Computed values

Q: What does r2SCAN give for the 193Ir Mössbauer spectrum of Ti-Ir-Pt compound Ti5Ir4Pt (No. 123)?
A: The mean isomer shift δ with respect to metallic iridium is 1.35 mm/s.

Task: estimate the r2SCAN result for the 193Ir Mössbauer spectrum of W-Rh-Ir compound WRhIr4 (No. 65).
Answer: mean isomer shift δ with respect to metallic iridium 0.34 mm/s